calcium platinum boride (CaPt6B2) (P6/mmm) was studied in PBEsol+SOC, where its conventional cell volume (Z = 1) equals 144.3 Å³. zirconium molybdenum phosphide (ZrMoP) (P-62m) was studied in AM05, where its volume of the conventional unit cell equals 139.7 Å³, its number of atoms in the cell equals 9 and its volume per atom equals 15.52 Å³. half-Heusler HfCoAs was studied in r2SCAN, where its cell volume (Z = 4) equals 192.0 Å³. Within r2SCAN, molybdenum nitride (Mo3N2) (P6_3/mmc) is found to have a conventional cell volume of 111.9 Å³, a number of atoms in the cell of 10 and a volume per atom of 11.19 Å³. Within r2SCAN, titanium bismuth aluminum oxide (TiBiAl2O6) (R32) is found to have a volume of the unit cell (hexagonal axes, Z = 3) of 302.4 Å³ and a volume per atom of 10.08 Å³. TiGe2N4 (I-42d) was studied in r2SCAN, where its cell volume (28 atoms) equals 330.7 Å³. Within PBEsol+D3, Zn6SeS2Te3 (P31m) is found to have a cell volume V (Z = 1) of 287.0 Å³. TiCoNiZn (I-4m2) was studied in PBEsol, where its unit cell volume (8 atoms) equals 95.18 Å³ and its volume per atom equals 11.90 Å³. Within r2SCAN, intermetallic Au4Ni3 (I4/mmm) is found to have a volume of the unit cell (14 atoms) of 203.4 Å³ and a volume per atom of 14.53 Å³. intermetallic CaInPd2 (P4/mmm) was studied in HSE12, where its unit-cell volume (Z = 1) equals 76.44 Å³. Ti2W (Cmcm) was studied in r2SCAN, where its volume of the conventional unit cell (Z = 4) equals 197.6 Å³. RuNiP (P-62m) was studied in MACE-MPA-0 (machine-learned potential), where its cell volume equals 106.1 Å³ and its number of atoms in the cell equals 9.